DFT (r2SCAN) gives Ru4C3Si (No. 146) a volume of the unit cell (hexagonal axes, Z = 3) of 285.4 Å³.

PET-OMAD-S (machine-learned potential) predicts that Zr3TiO8 (P-4m2) has a volume of the unit cell of 128.9 Å³, a number of atoms in the cell of 12 and a volume per atom of 10.74 Å³.

DFT (r2SCAN) predicts that PbAlB2O5F (No. 8) has a volume of the unit cell (Z = 2) of 237.0 Å³.

DFT (PBEsol) gives hcp Ru a volume of the unit cell (2 atoms) of 26.60 Å³ and a volume per atom of 13.30 Å³.

DFT (PBEsol) gives Y3PS2 (Immm) a volume of the unit cell of 251.1 Å³, a number of formula units Z of 2 and a volume per atom of 20.93 Å³.

r2SCAN+U predicts that Au4WO5 (No. 79) has a volume of the unit cell of 306.4 Å³ and a number of atoms in the cell of 20.

r2SCAN+rVV10 gives Cs2GeCl2F2 (No. 42) a volume of the unit cell (Z = 4) of 783.7 Å³.

HSEsol gives Mg24Zn8Te31S (No. 160) a volume of the unit cell (hexagonal axes, Z = 3) of 6042 Å³.

HSE12s gives Mg2Zr3In3 (No. 21) a volume of the unit cell (16 atoms) of 359.9 Å³.

optB86b-vdW predicts that K4In2O3 (C2/m) has a volume of the unit cell of 416.9 Å³, a number of atoms in the cell of 18 and a volume per atom of 23.16 Å³.

DFT (r2SCAN) gives Ca2Ni6As5 (No. 139) a volume of the unit cell of 404.8 Å³ and a number of formula units Z of 2.

DFT (PBEsol) predicts that NaLiAg2Sr2S4 (No. 8) has a volume of the unit cell (20 atoms) of 429.2 Å³.

MACE-MPA-0 (machine-learned potential) gives LaAg4Zn (No. 65) a volume of the unit cell (12 atoms) of 253.3 Å³.

PET-OMat-S (machine-learned potential) gives Nb3VNi8 (No. 71) a volume of the unit cell (24 atoms) of 309.6 Å³.

r2SCAN+rVV10 predicts that FrAuThTe3 (No. 63) has a volume of the unit cell of 890.6 Å³, a number of formula units Z of 4 and a volume per atom of 37.11 Å³.

DFT (r2SCAN) predicts that Sr2Au4Zn5 (No. 69) has a volume of the unit cell of 909.9 Å³, a number of formula units Z of 4 and a volume per atom of 20.68 Å³.

PET-OMAD-S (machine-learned potential) gives Ca6HfSe2S6 (Fm-3m) a volume of the unit cell (60 atoms) of 1454 Å³.

DFT (PBEsol) predicts that Co2Pt2Ni3 (No. 160) has a volume of the unit cell (hexagonal axes, 21 atoms) of 253.4 Å³.

DFT (r2SCAN) predicts that Li15PdTe8 (F-43m) has a volume of the unit cell of 2180 Å³ and a number of formula units Z of 4.

SevenNet-l3i5 (machine-learned potential) gives MoTi3C2Si2 (No. 25) a volume of the unit cell of 106.1 Å³, a number of formula units Z of 1 and a volume per atom of 13.26 Å³.

WC gives Cs2PdSe2 (No. 71) a volume of the unit cell (10 atoms) of 314.1 Å³.

MACE-MPA-0+D3(BJ) (machine-learned potential) predicts that Hf3Zr2Se10 (No. 12) has a volume of the unit cell (30 atoms) of 724.4 Å³ and a volume per atom of 24.15 Å³.

CHGNet 0.3.0 (machine-learned potential) gives CdZn2O3 (No. 8) a volume of the unit cell of 333.1 Å³ and a number of formula units Z of 4.

EAM (force field) predicts that Fe4Co2PdNi (Amm2) (remark: doubtful: it relaxed to a cell whose proportions differ from the given one's by over 8%) has a volume of the unit cell of 189.8 Å³, a number of atoms in the cell of 16 and a volume per atom of 11.86 Å³.